anticotunnite magnesium silicide (Mg2Si)
functional: r²SCAN
electronic contribution to the heat capacity: 0.3 J/(mol K)

ε-Cu<sub>3</sub>Sn [Pmmn]
functional: r²SCAN
electronic contribution to the heat capacity: 0.8 J/(mol K)

SrPd<sub>2</sub>Si<sub>2</sub> [I4/mmm]
functional: r²SCAN
electronic contribution to the heat capacity: 2.0 J/(mol K)

nevskite (bismuth monoselenide) (BiSe)
functional: r2SCAN+rVV10
electronic contribution to the heat capacity: 0.2 J/(mol K)

LaMn2Ge2 [I4/mmm]
functional: r²SCAN
electronic contribution to the heat capacity: 1.5 J/(mol K)